Computed values

tetragonal Ni₉V₂Hf (P4/mmm, No. 123) by DFT-r2SCAN → DOS(E_F) 0.77 per eV per atom
tetragonal Hg₄TeSeS₂ (I4̄2m, No. 121) by r2SCAN+rVV10 → DOS(E_F) 0.006 per eV per atom
orthorhombic Bi (Cmmm, No. 65) by r2SCAN+rVV10 → DOS(E_F) 0.49 per eV per atom
orthorhombic NbZrSi₂ (Pmc2₁, No. 26) by DFT-r2SCAN → DOS(E_F) 0.45 per eV per atom
tetragonal PtIrLaP₂ (P4/nmm, No. 129) by DFT-r2SCAN → DOS(E_F) 0.36 per eV per atom
VCrB (Pnma) by DFT-r2SCAN → DOS(E_F) 0.42 per eV per atom
orthorhombic Ti₃Si (Pmmn, No. 59) by DFT-r2SCAN → DOS(E_F) 0.61 per eV per atom
monoclinic Ga₂La₅Ge₅ (C2/m, No. 12) by DFT-r2SCAN → DOS(E_F) 0.46 per eV per atom